Calculated properties

crystal, symmetry, case, functional, remark, result
La2PdZnAs2O2, P-4m2, +0.8% uniaxial strain along [100], DFT (PBEsol), -, average volume per atom 18.1 A^3/atom
chalcopyrite zinc tin diphosphide, -, -, HSE06+SOC, -, undoped conductivity σ divided by scattering time τ at 900 K 0.00020 ×10¹⁸ per Ω m s
tetragonal Hf2TaCo intermetallic, P4/mmm, -, DFT (r2SCAN), -, "resistivity × MFP, worst axis 24.4 ×10⁻¹⁶ Ω m²; spin polarisation of the current -15 %"
AgBiOS, P4/nmm, electrons, HSE06+SOC, -, (PF/τ)_max (300 K) 2.2 ×10¹⁰ W/(m K² s); (PF/τ)_max (600 K) 7.3 ×10¹⁰ W/(m K² s); (PF/τ)_max (900 K) 15 ×10¹⁰ W/(m K² s)
orthorhombic BaCaMgSbP, Cmc21, -, hybrid DFT (HSE06), -, high-frequency dielectric constant ε_∞ 8.05; index of refraction (n) 2.84; double refraction 0.027; sub-bandgap reflectance 0.229; high-frequency polarizability α_∞ 25.2 Å³ per formula unit
monoclinic Rb2Se5 (rubidium selenide), C2/m, on the lattice of K2Se5, MGGAC, -, orientationally averaged effective hole mass (harmonic average) 0.558 mₑ
orthorhombic TlCdScF6 (thallium cadmium scandium fluoride), Imma, -, r2SCAN+SOC, -, spin-orbit-induced spin splitting in the valence band 0.00 meV; linear-in-k valence-band spin-splitting parameter 0.00 eV Å; conduction band spin-splitting energy 0.00 meV; linear spin-splitting coefficient of the conduction band 0.00 eV Å
tetragonal Ta2O3Cl3, P4/mmm, "gap: G0W0, wavelength: 444, thickness: 500", "r2SCAN with independent particles and G0W0's gap, where absorption reaches 1 per μm", "by direct transitions alone, 0.10 eV above the indirect gap", E(α = 1 μm⁻¹) 2.74 eV
cubic MgSc2O4 (magnesium scandium oxide), Fd-3m, "(111) face, terminated by half a plane of Sc, with Mg beneath, from the bulk band edges", hybrid DFT (HSE06), -, surface electron affinity (EA) -0.50 eV
tetragonal Cs3Mn2Br7 (cesium manganese bromide), I4/mmm, -, hybrid DFT (HSE06), -, largest unsigned sphere-projected magnetic moment among manganese sites 4.52 μ_B
half-Heusler LuNiSb, F-43m, -, DFT (r2SCAN), -, constant-volume specific heat capacity at 298 K 0.202 kJ/(kg K)
orthorhombic Pd3Cu2Ge (palladium copper germanide), Cmmm, "-3% uniaxial strain along [010], other dimensions held", hybrid DFT (HSE06), -, computed E_gap 0.00 eV
orthorhombic MgCd2Se3 (magnesium cadmium selenide), Imm2, -, r2SCAN and r2SCAN+rVV10, signs depend on the cell's orientation, linear electrooptic coefficient r51 (electronic only) 2.28 pm/V; linear electrooptic coefficient r13 (electronic only) 2.25 pm/V; linear electrooptic coefficient r42 (electronic only) -2.28 pm/V; linear electrooptic coefficient r23 (electronic only) -2.27 pm/V; linear electrooptic coefficient r33 (electronic only) 0.00 pm/V
tetragonal Ca2Rh3PdAs4 (calcium rhodium palladium arsenide), P-4m2, -, DFT (r2SCAN), -, "spectral extent of optical hyperbolicity 0.00 eV; mean ε2 over 800–2500 nm (interband only, no Drude term) 35"
NpCuSbO, P4/nmm, +3.6% shear strain between [110] and [001], DFT (PBEsol), -, electronic density of states near the Fermi level (within about 0.2 eV) 1.519 states/eV per atom; spin polarisation near the Fermi level 87.62 %; maximum spin magnetic moment on a single atom 3.434 μ_B; E_strain 3.623 meV/atom; σ_shear 1.912 GPa
Ba(NH3)2S2, P-1, -, r2SCAN+rVV10, -, d_NN(N–H) 1.02 Å; nearest-neighbour S–S distance 2.11 Å; d_NN(Ba–N) 3.00 Å
tetragonal V2CrPd intermetallic, P4/mmm, -, DFT (r2SCAN), -, unscreened Drude ħω_p 3.97 eV; lowest principal unscreened plasma frequency 3.31 eV; lowest plasmon energy ħω_pl 10.55 eV; solar absorptance at zero transmittance 39 %; luminous transmittance of a 10 nm thick film 17 %; spectral extent of optical hyperbolicity 0.00 eV
MgSc2S4, Fd-3m, holes, HSE06+SOC, -, Seebeck coefficient at 600 K and a carrier concentration of 1e+18 cm⁻³ 677 μV K⁻¹; Seebeck coefficient at 600 K and a carrier concentration of 1e+19 cm⁻³ 479 μV K⁻¹; Seebeck coefficient at 600 K and a carrier concentration of 1e+20 cm⁻³ 287 μV K⁻¹; Seebeck coefficient at 600 K and a carrier concentration of 1e+21 cm⁻³ 125 μV K⁻¹
trigonal HfZr3Ge2C2, P3m1, -, DFT (r2SCAN), -, colour parameter L* 77; a* coordinate in CIELAB color space 0.00; b* value 1; C*_ab 1
tetragonal MoNbO4 (molybdenum niobium oxide), P-421m, -, CHGNet 0.3.0 (machine-learned potential), doubtful: it relaxed to a cell whose proportions differ from the given one's by over 8%, G_H 43.89 GPa; isotropic Young's modulus in the Voigt–Reuss–Hill (VRH) scheme 121.9 GPa; elastic modulus C11 205.1 GPa; elastic modulus C12 174.5 GPa; elastic modulus C13 155.6 GPa; elastic modulus C33 264.1 GPa
tetragonal Rb4V3F10 (rubidium vanadium fluoride), I4/mmm, -, r2SCAN+U, -, per-atom electron population of the occupied Rb(4p) states 6.0; normalized first moment of the occupied Rb 4p projected density of states about the VBM -11.44 eV; per-atom electron population of the occupied V(3d) states 3.4; normalized first moment of the occupied V 3d projected density of states about the VBM -0.79 eV; per-atom electron population of the occupied F(2p) states 5.7; normalized first moment of the occupied F 2p projected density of states about the VBM -5.84 eV
CaYMg2, P4/mmm, -, DFT (r2SCAN), -, logarithmic volume derivative of the magnetic moment 0.12; incompressibility K 34.1 GPa
double perovskite La2MgPtO6, -, Pt-on-La antisite defect (Pt_La), r2SCAN with HSE06 band edges, -, (0/+) charge transition level above the VBM 1.30 eV; donor ionization energy (0/+) 2.60 eV; acceptor ionization energy (−/0) 1.45 eV; (−/0) charge transition level below the CBM 2.45 eV; (2−/−) charge transition level above the VBM 2.77 eV; (2−/−) charge transition level below the CBM 1.13 eV
triclinic Cs2Mg(H2P2O7)2·2H2O, P-1, -, DFT (r2SCAN), -, high-frequency dielectric constant ε_∞ 2.31; ionic dielectric constant 3.15; index of refraction (n) 1.52; double refraction 0.037; sub-bandgap reflectance 0.043; high-frequency polarizability α_∞ 28.3 Å³ per formula unit
monoclinic Ba3Ag2Si2 (barium silver silicide), C2/m, -, DFT (r2SCAN), -, small-sphere absorption in water over the 400–700 nm range 22 μm²/μm³; small-sphere absorption in water over the 700–1350 nm range 7.3 μm²/μm³
orthorhombic Hf2CoN (hafnium cobalt nitride), Cmcm, -, PET-MAD-S 1.6 (machine-learned potential), -, lowest ω_opt(Γ) (< 0 if imaginary) 58.45 cm⁻¹
orthorhombic Sc2CoAgGa4 intermetallic, Amm2, -, DFT (r2SCAN), -, stiffness matrix element C11 153 GPa; stiffness matrix element C12 104 GPa; stiffness matrix element C13 63.3 GPa; stiffness matrix element C22 168 GPa; stiffness matrix element C23 53.9 GPa; stiffness matrix element C33 183 GPa
tetragonal PtCuAl4 intermetallic, P4/mmm, -, DFT (r2SCAN), -, Pt 5d projected DOS at the Fermi level (states/eV per Pt atom) 0.16; Cu 3d projected DOS at the Fermi level (states/eV per Cu atom) 0.067; Al 3p projected DOS at the Fermi level (states/eV per Al atom) 0.37
rhombohedral Sr8Ir4CoPd3 intermetallic, R3m, -, DFT (r2SCAN), -, average volume per atom 33.1 A^3/atom
monoclinic Ba4Sr3MgSn4 intermetallic, Pm, -, hybrid DFT (HSE06), -, average volume per atom 39.4 A^3/atom
MgZn3Se4, P-43m, Se vacancy, r2SCAN with HSE06 band edges, -, (0/2+) charge transition level above the VBM 1.52 eV; (0/2+) charge transition level below the CBM 1.11 eV
olivine-type lithium magnesium orthophosphate, -, -, DFT (r2SCAN), -, Mg NQCC (absolute value) 5.50 MHz; highest nuclear quadrupole resonance frequency of magnesium 1.64 MHz; electric field gradient V_zz at P -1.45 ×10²¹ V/m²; η of the EFG at P 0.52